Simulation summary

tetragonal scheelite LuNbO4, O vacancy defect (Vac_O) by DD-RSH-CAM (remark: further charges may be stable) -> trap level E_t − E_v (+2/+1) 3.90 eV, trap depth E_c − E_t (+2/+1) 2.56 eV, trap level E_t − E_v (+1/0) 4.81 eV, donor ionization energy (+1/0) 1.65 eV
K3Cu3As2S6 (R32) by HSE06 -> calculated electronic band gap 3.0 eV
trigonal Ca3In2O4 (P-3m1, no. 164) by r2SCAN -> net spin moment 0.0 μB/atom
orthorhombic LiCaNi2Ge2 (Pmn2_1, no. 31) by r2SCAN -> volumetric mass density 5.36 g/cm3, formation energy with respect to competing phases 56 meV/atom, cohesive energy 3.93 eV per atom, D(E_F) 0.33 per eV per atom